First-principles data

Q: What does r2SCAN+rVV10 give for K2BaPbBi2 (Pmc21)?
A: The a-axis hole mass mh,a is 0.28 m_e, the hole effective mass along [001] is 0.51 m_e and the effective hole mass parallel to b is 0.89 m_e.

Task: estimate the r2SCAN+rVV10 result for SrPS₄ (P-1).
Answer: effective hole mass along a direction 11° from the a axis 0.50 m_e, hole effective mass mh* at 11° from the b* axis 1.5 m_e and hole effective mass at 11° from the c* axis 1.9 m_e

Q: What does DFT-r2SCAN give for BaBiO(BO3) (C2/m)?
A: The effective hole mass parallel to b is 2.3 m_e, the effective hole mass 27° away from the [10−1] direction is 5.5 m_e and the effective hole mass 10° away from the [101] direction is 46 m_e.

Q: What does r2SCAN+rVV10 give for ZnInBr3 (P1)?
A: The hole mass 12° off the bc-plane normal is 1.3 m_e, the effective hole mass 21° away from the [01−1] direction is 3.6 m_e and the effective hole mass 12° away from the [011] direction is 6.7 m_e.

Task: estimate the DFT-r2SCAN result for Ta₁₂WO₃₃ (C2).
Answer: effective hole mass parallel to b 4.1 m_e

Task: estimate the r2SCAN+U result for Bi₂FeTiO₆ (Pm).
Answer: effective hole mass 6° away from the [101] direction 16 m_e, effective hole mass parallel to b 20 m_e and effective hole mass 12° away from the [10−1] direction 32 m_e